La₂Bi₄O₉ (space group No. 165) | DFT-r2SCAN | zz component of the La electric-field-gradient tensor in its principal axis system 12.3 ×10²¹ V/m² | EFG asymmetry parameter η at the La site 0.00 | unsigned quadrupole coupling constant (QCC) of La 61.2 MHz | La NQR frequency ν_NQR (highest line) 13.1 MHz
Sr4Ti3GeO12 (space group P4/mnc), (100) surface | DFT-r2SCAN | valence band maximum below the vacuum level 6.40 eV
Mg₂Zn₄Se₃Te₃ (space group No. 8), I dopant on a Te site (next to 4 Zn), 1-in-9 replacement | DFT-HSE06 | computed largest Eg near the Fermi energy 2.108 eV | computed gap between the highest occupied and lowest unoccupied levels 0.000 eV
La2RhIrP2O2 (space group P-4m2) | DFT-r2SCAN | CIELAB lightness L* 65 | redness (a*) -9 | b* 0.00 | C* (CIELAB color) 9